Computed values

r²SCAN run on AsAuSi [C2, No. 5] finished: static relative permittivity = 21
r2SCAN+SOC run on HfO₆PtSr₂ [C2/m, No. 12], p-type conduction finished: S (900 K, doping 1e+18 cm⁻³) = 833 μV/K, S (900 K, doping 1e+19 cm⁻³) = 635 μV/K, S (900 K, doping 1e+20 cm⁻³) = 436 μV/K, S (900 K, doping 1e+21 cm⁻³) = 237 μV/K
r²SCAN run on ordered Pt₃In₀.₇₅Ga₀.₂₅ [P4/mmm, No. 123] finished: ρλ figure of merit along the worst transport axis = 15.2 ×10⁻¹⁶ Ω m²
r²SCAN run on Cu₂HfSc₃ [P4mm, No. 99] finished: average Bader volume per Sc atom = 14.7 Å^3, average Bader volume per Hf atom = 23.4 Å^3, average Bader volume per Cu atom = 23.2 Å^3
r2SCAN+U run on potassium tetrafluoromanganate(III) (KMnF₄) [P2₁/c, No. 14] finished: m*h,b = 2.6 m_0, c-axis hole effective mass = 2.8 m_0
r²SCAN run on GaZr₂ [I4/mcm, No. 140] finished: root-mean-square displacement of Zr along one axis at 0 K = 0.038 angstrom, root-mean-square displacement of Ga along one axis at 0 K = 0.040 angstrom
HSE run on LiMgBN2 [I-4m2], (100) surface, 3.8 Å film finished: surface energy γ = 0.7 J/m^2
r²SCAN run on Fe7Ir [I4/mmm] finished: ρλ figure of merit along the worst transport axis = 12.6 ×10⁻¹⁶ Ω m², transport spin polarization = 26 %
HSE12s run on Ag₅AlLa₆, (010) thin film, about 8 Å thick ({110} on the underlying cubic axes), with Au for the outermost Ag finished: electronic density of states near the Fermi level (within about 0.2 eV) = 0.756 states/eV per atom
MACE-MPA-0 (machine-learned potential) run on InTeZn₅ [P4/mmm, No. 123] finished: softest optical mode frequency at q = 0 (negative if unstable) = -37.32 cm^-1
r2SCAN+rVV10 run on MnS2 [R-3m] finished: maximum site-projected spin moment = 3.109 μ_B [lab value: MnS2 (Pa-3): ordered moment 5 μB (for Mn, 4.2 K)]
r²SCAN run on NiO₆RuSr [P312, No. 149] finished: density ρ = 4.905 g cm⁻³, average distance from each atom to its closest neighbor = 1.932 angstrom, unit-cell parameter a = 4.997 angstrom, cell length c = 5.375 angstrom, ⟨dNN⟩ (Sr site, 6-fold coordination) = 2.514 angstrom
r2SCAN+U run on Al₉B₂CrO₁₈ [P1, No. 1] finished: compression modulus = 173 GPa
Boltzmann equation in PET-MAD, on a structure that the potential relaxed and DFT didn't run on La₂O₆PtZn [P2₁/c, No. 14], temperature: 300 finished: off-diagonal fraction κOD/κL at 300 K (phonon Boltzmann transport, MLFF) = 10.45 %, MLIP-BTE ratio of four-phonon to total scattering for heat-conducting modes at T = 300 K = 5.2 %, phonon mean-free-path at a normalised accumulated thermal conductivity of 0.5 at 300 K (Peierls–Boltzmann equation, ML interatomic potential) = 29.6 nm, lattice thermal conductivity along the a axis at 300 K from the Boltzmann transport equation with a machine learning interatomic potential = 3.46 W/m·K, κL along b at 300 K (BTE, MLIP) = 3.34 W/m·K, c-axis lattice thermal conductivity at 300 K from the Boltzmann transport equation with a machine-learned potential = 4.24 W/m·K
r²SCAN run on Co₃Mn₂Si [Cmmm, No. 65] finished: silicon site moment = -0.09 μ_B
r²SCAN run on H₆MgMnRb₂ [P3̄m1, No. 164] finished: absolute value of the nuclear quadrupole coupling constant of magnesium = 20.8 MHz, highest NQR transition frequency for Mg = 6.22 MHz, Mn-site Vzz = 6.76 ×10²¹ V/m², η of the EFG at Mn = 0.79, absolute value of the nuclear quadrupole coupling constant of manganese = 53.9 MHz, highest NQR transition frequency for Mn = 14.8 MHz
r²SCAN run on AsFO₄Ti [C2/c, No. 15] finished: absolute value of the nuclear quadrupole coupling constant of arsenic = 22.6 MHz, highest NQR transition frequency for As = 12.9 MHz, F-site Vzz = 9.89 ×10²¹ V/m², η of the EFG at F = 0.27
MACE-MPA-0+D3(BJ) (machine-learned potential) run on InSe₃Y [P3m1, No. 156] finished: softest optical mode frequency at q = 0 (negative if unstable) = 29.32 cm^-1
r²SCAN run on Ga₂Mg₅Sn [I4/mcm, No. 140], tin-119 Mössbauer spectra finished: Sn Mössbauer isomer shift with respect to CaSnO₃ or SnO₂ = 2.09 mm/s, Mössbauer quadrupole splitting of tin = -0.20 mm/s, Sn-site Vzz = 2.40 ×10²¹ V/m², η of the EFG at Sn = 0.00
HSE run on ordered MgSiAs₀.₅P₁.₅ [C2, No. 5], Pm dopant on a Mg site (Pm_Mg) (remark: 4f levels left out) finished: donor level (+/0) above Ev = 1.89 eV, donor ionization energy (+/0) = 0.04 eV
OFR2 run on ZrNb2Si2C5 [P3m1], P substituting for Si (site 2 of 2), 1 in 8 finished: electronic density of states near the Fermi level (within about 0.4 eV) = 0.312 states/eV per atom
r²SCAN run on AsNiSe [P2₁3, No. 198] finished: σ_abs/V for a small spherical nanoparticle in water at λ = 400–700 nm = 9.9 μm²/μm³, σ_abs/V for a small spherical nanoparticle in water at λ = 700–1350 nm = 6.0 μm²/μm³
r²SCAN run on Cs₂I₄Nd₂O₆SeTe [P2₁/m, No. 11], temperature: 300 finished: r2SCAN Boltzmann-transport lattice thermal conductivity κl along the best-conducting direction at 300 K = 0.45 W/m·K, isotropic average of the lattice thermal conductivity tensor at 300 K without isotopic disorder (phonon Boltzmann equation, r2SCAN meta-GGA) = 0.38 W/m·K, proportion of heat-carrying phonon scattering due to four-phonon interactions in an r2SCAN BTE calculation at 300 K = 25.0 %, phonon MFP at 50% of cumulative κL at 300 K from the Boltzmann transport equation with r2SCAN = 1.7 nm, lattice contribution to the thermal conductivity along a at 300 K (Boltzmann transport, r2SCAN functional) = 0.45 W/m·K, lattice thermal cond. κ_latt ∥ b (T = 300 K, r2SCAN, Boltzmann eq.) = 0.45 W/m·K
r2SCAN+rVV10 run on ordered Rb₀.₅K₀.₅TlI₂ [P2/m, No. 10] finished: V/N = 44 Å^3/atom
r2SCAN+rVV10 run on melt-quenched amorphous 68.3HfO₂·24.2La₂O₃·7.5TiO₂ (remark: a learned potential made the glass) finished: density ρ = 7.668 g cm⁻³, Young's modulus E = 104.612 GPa, mean cationic coordination number ⟨CN⟩ = 6.451, average distance between bonded atoms = 2.261 angstrom, ΔEf = -3.740 eV/atom
r²SCAN run on BiTi₃(110) slab [Cmcm, No. 63] finished: WF = 4.0 eV
r2SCAN+U+rVV10 run on Br₄Cs₂I₂Mn [I4/mmm, No. 139] finished: manganese site moment = 3.88 μ_B, iodine site moment = -0.27 μ_B, bromine site moment = -0.08 μ_B
r²SCAN run on B19 PtV [Pmma, No. 51], Pt 4f level, reference: platinum, in space group 225 finished: binding energy below the Fermi energy = 72.16 eV, binding energy shift ΔEB = 1.09 eV, core-level shift in the initial-state approximation = 0.56 eV, screening contribution to the core-level shift = 0.52 eV
r²SCAN run on Zr4C2S [R-3m] finished: σ_abs/V for a small spherical nanoparticle in water at λ = 400–700 nm = 16 μm²/μm³, σ_abs/V for a small spherical nanoparticle in water at λ = 700–1350 nm = 5.1 μm²/μm³
r2SCAN+rVV10 run on BaSb [P6̄2m, No. 189] finished: average on-site IFC (Ba) = 59 N/m, average on-site IFC (Sb) = 71 N/m
r²SCAN run on Ba3Sn2 [P43212] finished: electron DOS effective mass = 3.7 m_0, conduction band effective density of states Nc at 300 K = 1.8e+20 per cm³, splitting between the lowest and second-lowest conduction bands = 0.00 eV, effective mass (holes) = 2.0 m_0, hole density-of-states effective mass = 3.9 m_0, effective density of states in the valence band at 300 K = 1.9e+20 per cm³
r²SCAN run on NiPt₃V₁₂ [Pmmm, No. 47] finished: electronic density of states at the Fermi level N(EF) = 1.06 per eV per atom